With DFT-r2SCAN, we obtain for monoclinic HfTeO5 (C2/c) a Te–O nearest-neighbor distance of 1.86 Å and a Hf–O nearest-neighbor distance of 1.99 Å.
Calculations on electron carriers in cubic Pt3In7 (Im-3m) with r2SCAN+SOC (remark: The undoped crystal's own electrons and holes change the coefficient by 10 μV/K or more up to 10²¹ per cm³ at 300 K, up to 10²¹ at 600 K and up to 10²¹ at 900 K, and the second set's often at heavier doping and lower temperature too. Those values, of which some even have their sign reversed, hang on the overlap, and on giving electrons and holes the same relaxation time. HSE06 gives these bands no gap) yield a peak relaxation-time-normalized power factor at room temperature of 0.065 ×10¹⁰ W/(m K² s), a peak relaxation-time-normalized power factor at 600 K of 0.13 ×10¹⁰ W/(m K² s) and a peak relaxation-time-normalized power factor at 900 K of 0.15 ×10¹⁰ W/(m K² s).
Calculations on hexagonal AgCuGa2O4 (P-6m2) with DFT-r2SCAN yield a bulk modulus divided by modulus of rigidity of 3.07, a longitudinal wave speed c_L of 5.93 km/s, a transverse acoustic velocity of 2.82 km/s, a Debye sound velocity v_D of 3.18 km/s, a Debye temperature θ_D of 420 K and a κ_min of 1.3 W m-1 K-1.
Calculations on orthorhombic Cr2CoB2 (Immm) with DFT-r2SCAN yield a d_NN(B–B) of 1.74 Å, a Co–B nearest-neighbor distance of 2.00 Å and a Cr–B nearest-neighbor distance of 2.19 Å.
Calculations on amorphous Al70Si22Ti8 oxide with DFT-r2SCAN (remark: a learned potential made the glass) yield an ε(0) of 8.46.
With r2SCAN+rVV10, we obtain for V4MoSe10 (R3m) a modulus of rigidity (G) of 27.0 GPa, an elastic modulus of 67.4 GPa, a ν of 0.25, a mass density of 5.87 g/cm³, a B of 34.4 GPa and a universal anisotropy of 3.9.
With DFT-PBEsol, we obtain for a thin film exposing the (0001) face of metallic rhodium (about 13 Å thick, with Pd for the outermost Rh) a ⟨d_NN⟩ of 2.655 Å, a vertical distance between the top and bottom atoms of 11.02 Å and a nearest-neighbor distance between a substituted site and the rest of the film of 2.731 Å.
With DFT-r2SCAN, we obtain for rhombohedral U2Ru3Be (R-3m) a plasma frequency ω_p of 3.17 eV, a root-mean-square Fermi velocity of 2.45 ×10⁵ m/s, a ρ·λ of 14.0 ×10⁻¹⁶ Ω m², a ħω_p,min of 2.70 eV, a largest principal plasma frequency of 3.95 eV and a product of bulk resistivity and mean free path (ρ_0λ) along the optimal axis of 9.44 ×10⁻¹⁶ Ω m².
Calculations on monoclinic Sr2FeSbO6 (P2_1/c) with r2SCAN+U yield a Fe spin moment magnitude (with SOC) of 4.01 Bohr magnetons.
Calculations on orthorhombic Hf2Pt3 (Cmcm) with DFT-r2SCAN yield an E_form of -1.2 eV per atom.
With r2SCAN+rVV10, we obtain for monoclinic Cs3Pb2NpS6 (C2/m) a V_zz at the Pb nucleus of 1.41 ×10²¹ V/m² and a Pb quadrupolar asymmetry parameter η_Q of 0.69.
Calculations on O(S)-Cl(S) in 2H-tungsten disulphide (P6_3/mmc) with DFT-r2SCAN (remark: at or just beyond a band edge in HSE06) yield a (0/-1) level relative to the valence band maximum of 1.22 eV.